At the r2SCAN+rVV10 level, Ta3O2 in Aem2, orthorhombic shows a unit cell volume (40 atoms) of 564.0 Å³.
At the r2SCAN+U+rVV10 level, Rb3Mn2Cl7 in I4/mmm shows a unit cell volume (Z = 2) of 659.0 Å³.
At the optB88-vdW level, hexagonal cadmium(II) telluride shows a volume of the unit cell of 145.8 Å³, a number of atoms in the cell of 4 and a volume per atom of 36.46 Å³.
At the GGA-PBEsol level, Al4PAs2Sb in I-42m, tetragonal shows a unit cell volume of 379.1 Å³, a number of atoms in the cell of 16 and a volume per atom of 23.69 Å³.
According to HSE06 hybrid DFT, VTi3C4 in Cmmm has a unit-cell volume of 153.6 Å³ and a number of formula units Z of 2.
At the GGA-PBEsol level, ZrSnO4 in Pmm2, orthorhombic shows a volume of the unit cell (24 atoms) of 300.5 Å³.
At the r2SCAN meta-GGA level, Tl2MgCl4 in Cmce, orthorhombic shows a conventional cell volume of 783.7 Å³ and a number of formula units Z of 4.
According to r2SCAN+rVV10, silver chromium thiophosphate in C2/c, monoclinic has a cell volume V (40 atoms) of 806.4 Å³.